DFT results

BrCuK2 (Cmcm)
functional: PBEsol+U
calculated energy gap: 0.0 eV

BaPbO3 (Imma)
functional: r2SCAN + SOC
remark: The undoped crystal's own electrons and holes change the coefficient by 10 μV/K or more up to 10¹⁸ per cm³ at 300 K, up to 10²⁰ at 600 K and up to 10²⁰ at 900 K, and the second set's often at heavier doping and lower temperature too. Those values, of which some even have their sign reversed, hang on the gap, and on giving electrons and holes the same relaxation time. r2SCAN usually makes a gap too narrow. HSE06 gives these bands a gap of 0.49 eV
thermoelectric power of the undoped crystal parallel to the c axis at room temperature: -72 μV/K
thermoelectric power of the undoped crystal parallel to the c axis at 600 K: -73 μV/K
thermoelectric power of the undoped crystal parallel to the c axis at 900 K: -79 μV/K

Y3InO (P1)
functional: r2SCAN+rVV10
ρλ product along the least favorable axis: 77.0 ×10⁻¹⁶ Ω m²
spin polarization P of the electric current: 53 %

DyF8NaSr2 (I-4m2)
functional: r2SCAN meta-GGA
m_e* in the ab plane: 0.55 m0
m_e* along c: 0.54 m0

C6H4N4S3 (P2_1/c)
functional: r2SCAN+rVV10
calculated min. direct gap: 3.34 eV

C15H12CoN6O3 (P-1)
functional: r2SCAN+rVV10
heat of formation: 0.0 eV per atom

CaMgSi (Pnma), (100) surface, ending in Ca over Mg
functional: r2SCAN meta-GGA
outward relaxation of surface Ca atoms relative to the slab center: -0.25 Å

O12P4V (Pbcn)
functional: r2SCAN+U
effective density of states for holes at room temperature: 4.4e+20 per cm³
splitting between the top valence band and the next same-spin band: 0.00 eV
magnitude of the VBM offset between spin channels: 0.95 eV

beta-krypton difluoride, under an applied pressure of 2 GPa
functional: HSE06+BSE
E_b (lowest direct exciton): 4.344 eV
optical gap (lowest bright exciton): 4.491 eV

Al3Co3Cu (R3m), under uniaxial strain of +3% in the [0001] direction
functional: HSEsol
calculated energy gap: 0.0 eV

Ba3MgFe2O9 (P-3m1), neutral Fe vacancy, 30-atom cell, from the pure elements
functional: HSE06 hybrid DFT
remark: doubtful: it includes the strain energy of another functional's geometry
formation enthalpy: 8.2 eV

BaGaO6Te (P-31c)
functional: r2SCAN meta-GGA
ρλ product along the least favorable axis: 69.0 ×10⁻¹⁶ Ω m²
spin polarization P of the electric current: -100 %

MgCl2·H2O (Pnma)
functional: r2SCAN+rVV10
calculated energy gap: 6.3 eV

Ni2ScSn2Ti (R3m)
functional: r2SCAN meta-GGA
real part ε_1 of the complex permittivity for 633 nm light: 9.1
imaginary part of the dielectric constant at a wavelength of 633 nm: 22

AlAu2Mg (Fm-3m)
functional: AM05
density of electronic states g(E) within roughly 0.2 eV on either side of the Fermi level: 0.257 states/eV per atom
average electron speed at the Fermi level: 13.36 10⁵ m/s

2D heterostructure SnS/PbI2
functional: r2SCAN+rVV10 with HSE06 band edges
ΔE_c (top layer relative to the bottom layer): 1.30 eV

antiperovskite CCo3Zn
functional: r2SCAN meta-GGA
V/N: 10 Å3/atom

BeHgS2 (I-42d), small electron polaron
functional: r2SCAN meta-GGA
remark: no self-trapped carrier was found
trapping energy: 0.00 eV

Ag3Ga2InSe6 (I-4), vacancy on the selenium sublattice, Wyckoff site 8g, x = 0.23, y = 0.26, z = 0.12
functional: HSE06 hybrid DFT
remark: further charges may be stable
ε(2+/0) − E_v: 0.39 eV
E_c − ε(2+/0): 0.87 eV

SrGa2O4 (strontium gallate) (Ama2)
functional: r2SCAN meta-GGA
energy above the convex hull: 28 meV atom⁻¹
cohesion energy: 5.12 eV per atom
theoretical density: 4.71 g cm⁻³

double perovskite Ba2NbO6Tm(311)
functional: r2SCAN meta-GGA
surface energy γ: 1.4 J m-2

V(110)/rock salt-structured CaO(110) stack
functional: r2SCAN+rVV10
separation between the metal and substrate slabs: 2.16 Å

AuKSe2 (P4/mbm), T = 600 K
functional: r2SCAN+rVV10
κ-weighted median phonon group velocity for transport along the least conductive direction: 0.96 km/s
median phonon scattering time for heat-carrying modes in the direction of poorest heat conduction: 6.7 ps

Cd3O2S (Cc), (010) surface, ending in CdO over S, from the bulk band edges
functional: r2SCAN meta-GGA
surface ionization potential (IP): 6.2 eV